Formula, Symmetry, Method, Shear modulus [GPa], Young's modulus [GPa]
IrAl2Si2, C2/m, r²SCAN, 67, 175